Within r2SCAN, K3ClI2 (P-3m1) is found to have a volume of the unit cell of 238.2 Å³, a number of formula units Z of 1 and a volume per atom of 39.70 Å³.

Y4TaN5 (I4) was studied in r2SCAN, where its cell volume equals 273.8 Å³, its number of formula units Z equals 2 and its volume per atom equals 13.69 Å³.

Within HSE06, Y6Si3Te2S (C2/m) is found to have a unit-cell volume of 613.9 Å³, a number of formula units Z of 2 and a volume per atom of 25.58 Å³.

ZrSi3CGe3 (P3m1) was studied in r2SCAN, where its conventional cell volume (8 atoms) equals 158.6 Å³.

Within HSE06+D3(BJ), Hf3TeSe5 (P31m) is found to have a unit-cell volume (9 atoms) of 222.0 Å³.

Al2TaPO8 (P2) was studied in r2SCAN, where its conventional cell volume (12 atoms) equals 108.0 Å³ and its volume per atom equals 9.004 Å³.

Within PBEsol, Ba2Pb(AsO4)2 (R-3m) is found to have a unit cell volume (hexagonal axes, Z = 3) of 590.1 Å³.

Ta2W3VC6 (Cm) was studied in PBEsol, where its unit cell volume equals 250.9 Å³, its number of formula units Z equals 2 and its volume per atom equals 10.45 Å³.